Ba2ZnSb2(130) slab (Ibam), terminated by Ba over Sb and BaSb, from the bulk band edges / r2SCAN+rVV10 / E_vac − E_CBM: 2.2 eV
TaPd2Au6 (C2/m) / r2SCAN meta-GGA / spectral reflectance R(λ) at 450 nm: 65 % / spectral reflectance R(λ) at 550 nm: 59 % / spectral reflectance R(λ) at 633 nm: 54 % / spectral reflectance R(λ) at 650 nm: 55 %
Ba2FeIr3O12 (R-3m) / r2SCAN meta-GGA / mean atoms-in-molecules (AIM) basin volume for Ba: 26.5 Å³ / mean atoms-in-molecules (AIM) basin volume for Fe: 6.2 Å³ / mean atoms-in-molecules (AIM) basin volume for Ir: 11.1 Å³ / mean atoms-in-molecules (AIM) basin volume for O: 12.4 Å³
Fe8Ge2B3 (Pmmn) / r2SCAN meta-GGA / orbital-resolved DOS at EF for Fe 3d (eV⁻¹ per Fe atom): 0.60 / orbital-resolved DOS at EF for Ge 4s (eV⁻¹ per Ge atom): 0.025 / orbital-resolved DOS at EF for Ge 4p (eV⁻¹ per Ge atom): 0.21 / orbital-resolved DOS at EF for B 2p (eV⁻¹ per B atom): 0.13
Ge2TeSe (R-3m) / r2SCAN with spin–orbit coupling (remark: The undoped crystal's own electrons and holes change the coefficient by 10 μV/K or more up to 10¹⁸ per cm³ at 600 K and up to 10¹⁹ at 900 K, and the second set's often at heavier doping and lower temperature too. Those values hang on the gap, and on giving electrons and holes the same relaxation time. r2SCAN usually makes a gap too narrow. HSE06 gives these bands a gap of 0.44 eV) / ratio of electrical conductivity to relaxation time at 300 K without doping: 0.068 ×10¹⁸ per Ω m s / ratio of electrical conductivity to relaxation time at 600 K without doping: 1.3 ×10¹⁸ per Ω m s / ratio of electrical conductivity to relaxation time at 900 K without doping: 5.5 ×10¹⁸ per Ω m s
V2AuC (R3m) / PET-OMAD-S (machine-learned potential) / lowest zone-center optical phonon frequency (negative if imaginary): 96.65 cm^-1
PbMgF6 (R-3) / r2SCAN meta-GGA / principal EFG component Vzz at the F site: 14.4 ×10²¹ V/m² / EFG asymmetry (F): 0.15
I-42d ZnSnP2(110) on P-4m2 AlGaAs2(100) [zincblende (110)] / r2SCAN+rVV10 with HSE06 band edges / Ev(ZnSnP2) - Ev(AlGaAs2): -0.101 eV / Ec(ZnSnP2) - Ec(AlGaAs2): -0.134 eV
Zr3Te2 (I4/mmm) / r2SCAN+rVV10 / E_exf: 27.8 meV Å⁻² / E_exf (no vdW term): 7.3 meV Å⁻²
Ca2MgSbO6 (P21/c) / HSE06 hybrid DFT / calculated band-gap energy: 0.3 eV
UGe3 (Pm-3m) / CHGNet 0.3.0 (machine-learned potential) / longitudinal sound velocity vl (polycrystalline): 3.302 km s⁻¹ / polycrystalline transverse sound velocity: 1.525 km s⁻¹ / θD from the mean sound velocity: 192.5 K
orthorhombic antiperovskite Ca3AsN, at 300 K / r2SCAN meta-GGA / median free path of the heat carriers: 2.7 nm / median group velocity of heat-carrying phonons: 2.4 km s⁻¹ / τ_median of heat-conducting phonons: 1.5 ps
Mo3WO12 (Cm) / DFT-LDA (remark: doubtful) / average electron effective mass: 0.87 m0
LiRh(SO4)2 (C2/m) / r2SCAN meta-GGA / electron DOS mass mde: 5.1 m0 / effective conduction band density of states (300 K): 2.9e+20 cm^-3 / gap to the next-higher conduction band: 0.59 eV / hole effective mass: 4.6 m0 / density of states effective mass of holes: 19 m0 / valence band effective density of states Nv at 300 K: 2e+21 cm^-3
PtAu2Sn6 (P-31m) / r2SCAN meta-GGA / density of states at the Fermi level with spin-orbit coupling: 0.39 per eV per atom
Y2CuZn7 (P-4m2) / r2SCAN meta-GGA / orbital-resolved DOS at EF for Y 4d (eV⁻¹ per Y atom): 1.25 / orbital-resolved DOS at EF for Cu 3d (eV⁻¹ per Cu atom): 0.11 / orbital-resolved DOS at EF for Zn 3d (eV⁻¹ per Zn atom): 0.011
Y3Cu3Sb4 (I-43d), Y_Cu center / r2SCAN with HSE06 band edges (remark: further charges may be stable) / no. of unpaired e⁻ (charge +2): 0.00 / no. of unpaired e⁻ (charge +1): 1
La4Y3AlO12 (P-1), -2.4% biaxial strain in the (100) plane / r2SCAN meta-GGA / unit-cell edge length a: 5.863 Å / unit-cell edge length b: 5.784 Å / unit-cell parameter c: 8.185 Å / density ρ: 6.229 g/cc / avg. NN distance rNN: 2.136 Å / minimum first-shell distance around Al: 1.971 Å
In2AlSb3 (I-4m2) / DFT (PBEsol) / θD from the mean sound velocity: 217.3 K
vanadium(IV) oxyfluoride (P1) / r2SCAN+U / MFA critical temperature Tc: 282 K / paramagnetic Curie temperature θp: 244 K / spin wave (SW) bandwidth WSW: 231 meV
ZnFe2V3O11 (P-1) / r2SCAN+U shifted to the HSE06 gap / calculated absorption onset relative to the band gap: 0.03 eV / E_onset (direct absorption, α = 10/μm): 3.30 eV / α at 589 nm (direct transitions only): 0.45 per μm / ideal solar cell efficiency η (thickness L = 0.5 μm, direct absorption): 26.1 %
Sn3S5Te (P31m) / r2SCAN+D3(BJ) / bulk modulus K: 32 GPa
EuPtAs(001) slab (I41md), terminated by Pt over Eu and, on the other side, terminated by As over Eu / r2SCAN meta-GGA / mean surface energy γ: 1.43 J m⁻² / mean direction-averaged surface stress (tensile positive): 0.7 N/m
Cu2Ga2Se3S (C2), free holes / r2SCAN with spin–orbit coupling (remark: The undoped crystal's own electrons and holes change the coefficient by 10 μV/K or more up to 10¹⁸ per cm³ at 900 K, and the second set's often at heavier doping and lower temperature too. Those values hang on the gap, and on giving electrons and holes the same relaxation time. r2SCAN usually makes a gap too narrow. HSE06 gives these bands a gap of 1.51 eV) / peak relaxation-time-normalized power factor at 300 K with S at least 100 μV K⁻¹ in absolute value: 10 ×10¹⁰ W/(m K² s)
K2Na2Eu4Nb2O13 (C2/c) / r2SCAN meta-GGA / ΔE_hull: 0.0 meV atom⁻¹ / cohesive energy: 5.55 eV/atom / density ρ: 5.47 g/cc
CsCaYBr6 (P-31c) / r2SCAN+rVV10 / mean atoms-in-molecules (AIM) basin volume for Cs: 40.5 Å³ / mean atoms-in-molecules (AIM) basin volume for Ca: 13.7 Å³ / mean atoms-in-molecules (AIM) basin volume for Y: 14.8 Å³ / mean atoms-in-molecules (AIM) basin volume for Br: 43.8 Å³
Cu2Au6Al (P42/mnm) / r2SCAN meta-GGA / unsigned quadrupole coupling constant (QCC) of Al: 2.99 MHz / highest nuclear quadrupole resonance frequency of aluminum: 0.898 MHz
Ba(OH)I (Pnma), (100) surface, ending in H over Ba / r2SCAN+rVV10 / vertical relaxation of surface hydrogen (negative towards the centre of the slab): -0.44 Å
Mg2SeS (P-4m2) / r2SCAN meta-GGA / magnetization M: 0.0 Bohr magnetons per atom
zinc telluride / HSE06+D3 / magnetization M: 0.0 Bohr magnetons per atom
CrSn2F6 (C2/c) / r2SCAN+U+rVV10 / hole mass along an axis tilted 3° from [10−1]: 4.7 m0
SrNiGa3 (I4mm) / WC / density of states within about 0.2 eV of the Fermi energy: 0.505 states/eV per atom